crystal & space group & functional & result \\
\hline
C7H8CuIN2O & P-1 & r²SCAN+rVV10 & m$_e$* (DOS) 5.8 m0; effective DOS N$_c$ (T = 300 K) 3.5e+20 cm⁻³; energy of the next conduction band above the lowest one 0.34 eV; hole effective mass m$_p$* 21 m0; hole DOS effective mass 13 m0; effective density of states at the valence band edge at 300 K 1.2e+21 cm⁻³ \\
Ba$_3$Al$_2$(PO$_4$)$_4$ & P-1 & r2SCAN & m$_e$* (DOS) 0.53 m0; effective DOS N$_c$ (T = 300 K) 9.7e+18 cm⁻³; energy of the next conduction band above the lowest one 0.79 eV; hole effective mass m$_p$* 25 m0; hole DOS effective mass 14 m0; effective density of states at the valence band edge at 300 K 1.3e+21 cm⁻³ \\
SrMg$_{30}$FeO$_{32}$ & P4/mmm & r²SCAN+U & m$_e$* (DOS) 0.31 m0; effective DOS N$_c$ (T = 300 K) 4.4e+18 cm⁻³; spacing of the two lowest conduction bands in the spin channel of the CBM 0.26 eV; absolute energy difference between the majority- and minority-spin conduction band edges 0.02 eV; hole DOS effective mass 13 m0; effective density of states at the valence band edge at 300 K 1.2e+21 cm⁻³ \\
Ag3RuF6 & P21/c & r2SCAN & m$_e$* (DOS) 0.41 m0; effective DOS N$_c$ (T = 300 K) 6.7e+18 cm⁻³; spacing of the two lowest conduction bands in the spin channel of the CBM 0.40 eV; absolute energy difference between the majority- and minority-spin conduction band edges 0.03 eV; hole effective mass m$_p$* 26 m0; hole DOS effective mass 14 m0 \\
KCmO$_2$ & R-3m & r2SCAN & m$_e$* (DOS) 0.41 m0; effective DOS N$_c$ (T = 300 K) 6.6e+18 cm⁻³; spacing of the two lowest conduction bands in the spin channel of the CBM 0.15 eV; hole effective mass m$_p$* 9.0 m0; hole DOS effective mass 11 m0; effective density of states at the valence band edge at 300 K 9.7e+20 cm⁻³ \\
TlSr2YCu2O7 & Pmm2 & r2SCAN & m$_e$* (DOS) 2.6 m0; effective DOS N$_c$ (T = 300 K) 1e+20 cm⁻³; spacing of the two lowest conduction bands in the spin channel of the CBM 0.00 eV; hole effective mass m$_p$* 0.58 m0; hole DOS effective mass 3.1 m0; effective density of states at the valence band edge at 300 K 1.4e+20 cm⁻³ \\
ZnSnP2O7 & P-1 & r2SCAN & m$_e$* (DOS) 3.3 m0; effective DOS N$_c$ (T = 300 K) 1.5e+20 cm⁻³; energy of the next conduction band above the lowest one 0.37 eV; hole effective mass m$_p$* 2.0 m0; hole DOS effective mass 3.3 m0; effective density of states at the valence band edge at 300 K 1.5e+20 cm⁻³ \\
LuGa(BO$_3$)$_2$ & R-3 & r2SCAN & m$_e$* (DOS) 0.62 m0; effective DOS N$_c$ (T = 300 K) 1.2e+19 cm⁻³; energy of the next conduction band above the lowest one 1.43 eV; hole effective mass m$_p$* 2.0 m0; hole DOS effective mass 6.6 m0; effective density of states at the valence band edge at 300 K 4.2e+20 cm⁻³ \\
SrCa$_2$ZnSe$_4$ & Cmcm & r²SCAN+rVV10 & m$_e$* (DOS) 0.50 m0; effective DOS N$_c$ (T = 300 K) 8.9e+18 cm⁻³; energy of the next conduction band above the lowest one 0.20 eV; hole effective mass m$_p$* 0.70 m0; hole DOS effective mass 0.83 m0; effective density of states at the valence band edge at 300 K 1.9e+19 cm⁻³ \\
K$_2$V$_3$Br$_8$ & C2/m & r²SCAN+U+rVV10 & m$_e$* (DOS) 8.6 m0; effective DOS N$_c$ (T = 300 K) 6.4e+20 cm⁻³; spacing of the two lowest conduction bands in the spin channel of the CBM 0.01 eV; absolute energy difference between the majority- and minority-spin conduction band edges 0.00 eV; hole effective mass m$_p$* 13 m0; hole DOS effective mass 9.9 m0 \\
C$_{12}$H$_8$CuN$_2$O$_4$ & C2/c & r²SCAN+rVV10 & m$_e$* (DOS) 25 m0; effective DOS N$_c$ (T = 300 K) 3.2e+21 cm⁻³; spacing of the two lowest conduction bands in the spin channel of the CBM 0.67 eV; hole DOS effective mass 25 m0; effective density of states at the valence band edge at 300 K 3.2e+21 cm⁻³; splitting between the top valence band and the next same-spin band 0.73 eV \\
FeBeSi & Fdd2 & r2SCAN & m$_e$* (DOS) 5.4 m0; effective DOS N$_c$ (T = 300 K) 3.2e+20 cm⁻³; energy of the next conduction band above the lowest one 0.14 eV; hole effective mass m$_p$* 3.2 m0; hole DOS effective mass 15 m0; effective density of states at the valence band edge at 300 K 1.5e+21 cm⁻³ \\
Rb$_2$KAg$_3$P$_2$ & R-3m & r²SCAN+rVV10 & m$_e$* (DOS) 0.53 m0; effective DOS N$_c$ (T = 300 K) 9.6e+18 cm⁻³; energy of the next conduction band above the lowest one 0.65 eV; hole effective mass m$_p$* 1.3 m0; hole DOS effective mass 2.9 m0; effective density of states at the valence band edge at 300 K 1.2e+20 cm⁻³ \\
Y$_3$InSe$_6$ & Cmc2$_1$ & r²SCAN+rVV10 & m$_e$* (DOS) 2.1 m0; effective DOS N$_c$ (T = 300 K) 7.6e+19 cm⁻³; energy of the next conduction band above the lowest one 0.00 eV; hole effective mass m$_p$* 0.59 m0; hole DOS effective mass 1.3 m0; effective density of states at the valence band edge at 300 K 3.8e+19 cm⁻³ \\
NaPb$_2$PuCl$_8$ & P2/m & r²SCAN+rVV10 & m$_e$* (DOS) 9.8 m0; effective DOS N$_c$ (T = 300 K) 7.7e+20 cm⁻³; spacing of the two lowest conduction bands in the spin channel of the CBM 0.02 eV; absolute energy difference between the majority- and minority-spin conduction band edges 1.48 eV; hole DOS effective mass 21 m0; effective density of states at the valence band edge at 300 K 2.4e+21 cm⁻³ \\
Li$_3$Tl$_3$HgBr$_8$ & R-3m & r²SCAN+rVV10 & m$_e$* (DOS) 0.67 m0; effective DOS N$_c$ (T = 300 K) 1.4e+19 cm⁻³; energy of the next conduction band above the lowest one 0.44 eV; hole effective mass m$_p$* 0.77 m0; hole DOS effective mass 1.2 m0; effective density of states at the valence band edge at 300 K 3.4e+19 cm⁻³ \\
Cs3LaSm2Te6 & C2/m & r²SCAN+rVV10 & m$_e$* (DOS) 1.2 m0; effective DOS N$_c$ (T = 300 K) 3.5e+19 cm⁻³; energy of the next conduction band above the lowest one 0.27 eV; hole effective mass m$_p$* 0.65 m0; hole DOS effective mass 1.2 m0; effective density of states at the valence band edge at 300 K 3.4e+19 cm⁻³ \\
C$_6$H$_6$KNaO$_7$ & P-1 & r²SCAN+rVV10 & m$_e$* (DOS) 9.0 m0; effective DOS N$_c$ (T = 300 K) 6.8e+20 cm⁻³; energy of the next conduction band above the lowest one 0.07 eV; hole effective mass m$_p$* 3.3 m0; hole DOS effective mass 10 m0; effective density of states at the valence band edge at 300 K 8.4e+20 cm⁻³ \\
Sr$_8$Cr$_3$N$_8$ & C2/m & r2SCAN & m$_e$* (DOS) 7.6 m0; effective DOS N$_c$ (T = 300 K) 5.2e+20 cm⁻³; spacing of the two lowest conduction bands in the spin channel of the CBM 0.00 eV; hole effective mass m$_p$* 2.7 m0; hole DOS effective mass 2.2 m0; effective density of states at the valence band edge at 300 K 8.3e+19 cm⁻³ \\
C$_{36}$H$_{36}$N$_2$Si$_2$ & P-1 & r²SCAN+rVV10 & m$_e$* (DOS) 5.2 m0; effective DOS N$_c$ (T = 300 K) 3e+20 cm⁻³; energy of the next conduction band above the lowest one 1.26 eV; hole DOS effective mass 14 m0; effective density of states at the valence band edge at 300 K 1.3e+21 cm⁻³; energy separation ΔE to the next valence band 0.30 eV \\
SrCdTi$_2$O$_6$ & C2/c & r2SCAN & m$_e$* (DOS) 0.87 m0; effective DOS N$_c$ (T = 300 K) 2e+19 cm⁻³; energy of the next conduction band above the lowest one 0.14 eV; hole effective mass m$_p$* 3.0 m0; hole DOS effective mass 3.0 m0; effective density of states at the valence band edge at 300 K 1.3e+20 cm⁻³ \\
Rb2BaHgF8 & P2/m & r2SCAN & m$_e$* (DOS) 13 m0; effective DOS N$_c$ (T = 300 K) 1.2e+21 cm⁻³; spacing of the two lowest conduction bands in the spin channel of the CBM 0.33 eV; absolute energy difference between the majority- and minority-spin conduction band edges 4.65 eV; hole effective mass m$_p$* 11 m0; hole DOS effective mass 16 m0 \\
RbCrVI$_6$ & P312 & r²SCAN+U+rVV10 & m$_e$* (DOS) 8.6 m0; effective DOS N$_c$ (T = 300 K) 6.3e+20 cm⁻³; spacing of the two lowest conduction bands in the spin channel of the CBM 0.01 eV; absolute energy difference between the majority- and minority-spin conduction band edges 1.87 eV; hole effective mass m$_p$* 14 m0; hole DOS effective mass 8.2 m0 \\
Sc$_3$SeBr$_7$ & P3m1 & r²SCAN+rVV10 & m$_e$* (DOS) 6.8 m0; effective DOS N$_c$ (T = 300 K) 4.4e+20 cm⁻³; energy of the next conduction band above the lowest one 0.00 eV; hole effective mass m$_p$* 1.6 m0; hole DOS effective mass 3.9 m0; effective density of states at the valence band edge at 300 K 1.9e+20 cm⁻³ \\
rhombohedral Tl3La3US8 & R-3m & r²SCAN+rVV10 & m$_e$* (DOS) 11 m0; effective DOS N$_c$ (T = 300 K) 9.1e+20 cm⁻³; spacing of the two lowest conduction bands in the spin channel of the CBM 0.17 eV; hole effective mass m$_p$* 9.9 m0; hole DOS effective mass 5.1 m0; effective density of states at the valence band edge at 300 K 2.9e+20 cm⁻³ \\
TlRe$_6$Se$_8$Cl$_3$ & P-1 & r2SCAN & m$_e$* (DOS) 7.6 m0; effective DOS N$_c$ (T = 300 K) 5.3e+20 cm⁻³; energy of the next conduction band above the lowest one 0.06 eV; hole effective mass m$_p$* 3.2 m0; hole DOS effective mass 5.9 m0; effective density of states at the valence band edge at 300 K 3.6e+20 cm⁻³ \\
C$_{18}$H$_{14}$N$_2$O$_3$S & P-1 & r²SCAN+rVV10 & m$_e$* (DOS) 6.3 m0; effective DOS N$_c$ (T = 300 K) 4e+20 cm⁻³; energy of the next conduction band above the lowest one 0.15 eV; hole effective mass m$_p$* 14 m0; hole DOS effective mass 9.5 m0; effective density of states at the valence band edge at 300 K 7.3e+20 cm⁻³ \\
Cs2LiGaF6 & P-3m1 & r2SCAN & m$_e$* (DOS) 0.52 m0; effective DOS N$_c$ (T = 300 K) 9.3e+18 cm⁻³; energy of the next conduction band above the lowest one 1.82 eV; hole effective mass m$_p$* 19 m0; hole DOS effective mass 20 m0; effective density of states at the valence band edge at 300 K 2.2e+21 cm⁻³ \\
ScSeS & C2/m & r2SCAN & m$_e$* (DOS) 0.97 m0; effective DOS N$_c$ (T = 300 K) 2.4e+19 cm⁻³; energy of the next conduction band above the lowest one 0.75 eV; hole effective mass m$_p$* 0.52 m0; hole DOS effective mass 0.74 m0; effective density of states at the valence band edge at 300 K 1.6e+19 cm⁻³ \\
Sr$_3$ZrV$_2$O$_9$ & C2 & r²SCAN+U & m$_e$* (DOS) 2.8 m0; effective DOS N$_c$ (T = 300 K) 1.1e+20 cm⁻³; spacing of the two lowest conduction bands in the spin channel of the CBM 0.51 eV; hole effective mass m$_p$* 3.7 m0; hole DOS effective mass 4.0 m0; effective density of states at the valence band edge at 300 K 2e+20 cm⁻³ \\
TlAl(BO$_3$)$_2$ & R-3 & r2SCAN & m$_e$* (DOS) 0.86 m0; effective DOS N$_c$ (T = 300 K) 2e+19 cm⁻³; energy of the next conduction band above the lowest one 4.41 eV; hole effective mass m$_p$* 2.9 m0; hole DOS effective mass 8.9 m0; effective density of states at the valence band edge at 300 K 6.7e+20 cm⁻³ \\
TaH$_6$C$_2$O$_2$Br$_3$ & P-1 & r²SCAN+rVV10 & m$_e$* (DOS) 17 m0; effective DOS N$_c$ (T = 300 K) 1.7e+21 cm⁻³; energy of the next conduction band above the lowest one 0.00 eV; hole effective mass m$_p$* 9.1 m0; hole DOS effective mass 8.2 m0; effective density of states at the valence band edge at 300 K 5.9e+20 cm⁻³ \\